First-principles data

a tetragonal ZnSnP2(110)/tetragonal MgSiAs2(110) heterostructure was studied in r2SCAN+rVV10 with HSE06 band edges (remark: this method missed its lab check), where its valence band offset ΔE_v (positive if lower in MgSiAs2) equals 0.19 eV and its conduction band offset ΔE_c (positive if lower in MgSiAs2) equals 0.15 eV.
Within r2SCAN+rVV10 with HSE06 band edges, C2/m AlWO4(20-1) on I-42d CdSnP2(101) is found to have a valence band offset ΔE_v (positive if lower in CdSnP2) of -1.75 eV and a conduction band offset ΔE_c (positive if lower in CdSnP2) of -0.62 eV.
Fd-3m Ge(110) on Cc Cu2SiSe3(010) was studied in r2SCAN+rVV10 with HSE06 band edges, where its valence band offset ΔE_v (positive if lower in Cu2SiSe3) equals 0.764 eV and its conduction band offset ΔE_c (positive if lower in Cu2SiSe3) equals 0.0216 eV.
Within r2SCAN+rVV10 with HSE06 band edges, a rhombohedral BaNiF6(10-10)/SiO2(001) (P4_12_12) heterostructure is found to have a valence band offset ΔE_v (positive if lower in SiO2) of -1.45 eV and a conduction band offset ΔE_c (positive if lower in SiO2) of -5.02 eV.
Within r2SCAN+rVV10 with HSE06 band edges, R-3m CdCl2(0001) on R3m InSe(0001) is found to have a valence band offset ΔE_v (positive if lower in InSe) of -3.05 eV and a conduction band offset ΔE_c (positive if lower in InSe) of 0.691 eV.
Within r2SCAN+rVV10 with HSE06 band edges, a spinel Ag2MoO4(110)/orthorhombic CaSc2O4(001) heterostructure is found to have a valence band offset ΔE_v (positive if lower in CaSc2O4) of 0.0203 eV and a conduction band offset ΔE_c (positive if lower in CaSc2O4) of -1.68 eV.
an orthorhombic MoO3(100)/cubic Ar(110) heterostructure was studied in r2SCAN+rVV10 with HSE06 band edges, where its valence band offset ΔE_v (positive if lower in Ar) equals 1.44 eV and its conduction band offset ΔE_c (positive if lower in Ar) equals -5.77 eV.
Within HSE06 hybrid DFT, a cubic AlP(110)/tetragonal ZnSnP2(110) heterostructure (remark: not checked against measurements) is found to have a valence band offset ΔE_v (positive if lower in ZnSnP2) of -0.81 eV and a conduction band offset ΔE_c (positive if lower in ZnSnP2) of -0.27 eV.
Within r2SCAN+rVV10 with HSE06 band edges, an orthorhombic Ag3AsS4(010)/rhombohedral YOF(01-12) heterostructure, fit 2 is found to have a valence band offset ΔE_v (positive if lower in YOF) of 2.11 eV and a conduction band offset ΔE_c (positive if lower in YOF) of -2.97 eV.
Pm-3m SrZrO3(110) on P3121 B2O3(01-11) was studied in r2SCAN+rVV10 with HSE06 band edges, where its valence band offset ΔE_v (positive if lower in B2O3) equals 0.69 eV and its conduction band offset ΔE_c (positive if lower in B2O3) equals -2.98 eV.
Within r2SCAN+rVV10 with HSE06 band edges, a cubic BN(100)/tetragonal Ba4As2O(001) heterostructure is found to have a valence band offset ΔE_v (positive if lower in Ba4As2O) of -1.48 eV and a conduction band offset ΔE_c (positive if lower in Ba4As2O) of 3.18 eV.
Within r2SCAN+rVV10 with HSE06 band edges, R-3 CaSnO3(01-12) on P21/m V2O5(001) is found to have a valence band offset ΔE_v (positive if lower in V2O5) of 1.31 eV and a conduction band offset ΔE_c (positive if lower in V2O5) of 3.28 eV.
Within r2SCAN+rVV10 with HSE06 band edges, a monoclinic AlNbO4(001)/t-ZrO2(101) heterostructure is found to have a valence band offset ΔE_v (positive if lower in ZrO2) of 0.20 eV and a conduction band offset ΔE_c (positive if lower in ZrO2) of -0.38 eV.
Within r2SCAN+rVV10 with HSE06 band edges, a rhombohedral CuGaO2(01-12)/monoclinic Ba2ZnO3(001) heterostructure is found to have a valence band offset ΔE_v (positive if lower in Ba2ZnO3) of 0.711 eV and a conduction band offset ΔE_c (positive if lower in Ba2ZnO3) of -1.32 eV.
an orthorhombic SrSi6N8(100)/tetragonal TeO2(101) heterostructure was studied in r2SCAN+rVV10 with HSE06 band edges, where its valence band offset ΔE_v (positive if lower in TeO2) equals 1.31 eV and its conduction band offset ΔE_c (positive if lower in TeO2) equals 1.62 eV.
Within r2SCAN+rVV10 with HSE06 band edges, Pnma YScO3(100) on Pnnm InS(100) is found to have a valence band offset ΔE_v (positive if lower in InS) of -1.06 eV and a conduction band offset ΔE_c (positive if lower in InS) of 3.36 eV.
a cubic RbH(100)/cubic RbCl(100) heterostructure was studied in r2SCAN+rVV10 with HSE06 band edges, where its valence band offset ΔE_v (positive if lower in RbCl) equals 3.11 eV and its conduction band offset ΔE_c (positive if lower in RbCl) equals 0.719 eV.
Within r2SCAN+rVV10 with HSE06 band edges, a ferroelectric orthorhombic HfO2(100)/rhombohedral GeSb2Te4(0001) heterostructure is found to have a valence band offset ΔE_v (positive if lower in GeSb2Te4) of -3.25 eV.
Within r2SCAN+rVV10 with HSE06 band edges, an orthorhombic CsO(010)/cubic InP(111)B heterostructure is found to have a valence band offset ΔE_v (positive if lower in InP) of 0.14 eV and a conduction band offset ΔE_c (positive if lower in InP) of 1.98 eV.
Within r2SCAN+rVV10 with HSE06 band edges, a rhombohedral RbSmSe2(10-14)/cubic AlP(110) heterostructure (remark: 4f levels left out) is found to have a valence band offset ΔE_v (positive if lower in AlP) of -0.00582 eV and a conduction band offset ΔE_c (positive if lower in AlP) of 0.241 eV.
a tetragonal InGaAs2(001) [zincblende (100)]/cubic CdS(100) heterostructure, fit 2 was studied in r2SCAN+rVV10 with dielectric-dependent hybrid r2SCAN band edges (remark: not checked against measurements), where its valence band offset ΔE_v (positive if lower in CdS) equals 1.42 eV and its conduction band offset ΔE_c (positive if lower in CdS) equals -0.59 eV.
a B3 BeTe(110)/cubic SrTiO3(110) heterostructure was studied in r2SCAN+rVV10 with HSE06 band edges, where its valence band offset ΔE_v (positive if lower in SrTiO3) equals 3.30 eV and its conduction band offset ΔE_c (positive if lower in SrTiO3) equals 2.35 eV.
a cubic Li2Te(111)/tetragonal BaTiO3(210) heterostructure was studied in r2SCAN+rVV10 with HSE06 band edges, where its valence band offset ΔE_v (positive if lower in BaTiO3) equals 2.04 eV and its conduction band offset ΔE_c (positive if lower in BaTiO3) equals 1.68 eV.
Within HSE06 hybrid DFT, a cubic AlAs(110)/tetragonal CuGaSe2(110) heterostructure, fit 3 (remark: this method missed its lab check) is found to have a valence band offset ΔE_v (positive if lower in CuGaSe2) of -0.07 eV and a conduction band offset ΔE_c (positive if lower in CuGaSe2) of 0.53 eV.